We ran r²SCAN + SOC on Hf2Mn2In [#65] and found that its magnetic anisotropy constant K is 4.10 MJ/m³ and its anisotropy energy E_ani is 1.2 meV per magnetic atom.
When Zr2Ni9Cu [#123] is calculated with r²SCAN + SOC, the magnetic anisotropy constant K is 0.12 MJ/m³, the anisotropy energy E_ani is 0.10 meV per magnetic atom and the spin-only magnetisation is 0.14 T.
When TaV4Fe5 [#123] is calculated with r²SCAN + SOC, the magnetic anisotropy constant K is -0.56 MJ/m³ and the spin-only magnetisation is 0.43 T.
We ran r²SCAN + SOC on CaMgNi10 [Pmmm] and found that its magnetic anisotropy constant K is 0.93 MJ/m³, its anisotropy energy E_ani is 0.090 meV per magnetic atom, its μ₀H_a is 6.0 T, its magnetic hardness parameter is 2.78, its theoretical maximum energy product is 30 kJ/m³ and its spin-only magnetisation is 0.39 T.